| Formula | Space group | Functional | Result |
|---|---|---|---|
| Ba2IrZnN | #123 | PBEsol | unit cell volume 121.9 Å³; number of formula units Z 1 |
| IrPtCu3Al5 | #99 | BEEF-vdW | unit cell volume 138.9 Å³; number of atoms in the cell 10; volume per atom 13.89 Å³ |
| Ti3VC4 | #221 | r2SCAN | unit cell volume 78.40 Å³; number of atoms in the cell 8 |
| NiAg3 | #221 | PBE | unit cell volume (Z = 1) 64.59 Å³ |
| TaW2 | Fd-3m | PBEsol | unit cell volume (Z = 8) 408.8 Å³ |
| Ba2SrCaSe3S | P1 | HSE06 | unit cell volume 504.4 Å³; number of formula units Z 2 |
| HfSn2S3Se3 | #156 | r2SCAN+D3(BJ)-ATM | conventional cell volume 221.3 Å³; number of atoms in the cell 9 |
| HfNF | #166 | BLYP | volume of the conventional unit cell (hexagonal axes) 219.3 Å³; number of atoms in the cell 18 |
| GaAlSTeSe | #1 | PET-OMAD-S (machine-learned potential) | conventional cell volume 257.4 Å³; number of formula units Z 2; volume per atom 25.74 Å³ |
| PbSnO3 (lead metastannate) | #12 | rev-vdW-DF2 | cell volume V 313.1 Å³; number of atoms in the cell 20; volume per atom 15.65 Å³ |
| Cu5Pt3Ni2 | #10 | LDA | unit cell volume 120.7 Å³; number of atoms in the cell 10 |
| RbMoPO5Cl | #129 | r2SCAN | cell volume V 315.7 Å³; number of formula units Z 2; volume per atom 17.54 Å³ |
| Ni3Co3Ga2 | #47 | PBEsol | unit cell volume (Z = 1) 88.33 Å³; volume per atom 11.04 Å³ |
| LiCu2Al | Fm-3m | r2SCAN | volume of the conventional unit cell (16 atoms) 198.4 Å³ |
| Ge7Sn3 | Imm2 | GFN1-xTB (tight binding) | unit cell volume 527.0 Å³; number of formula units Z 2 |
| Hf5C2N3 | #139 | PBE | cell volume 237.3 Å³; number of atoms in the cell 20 |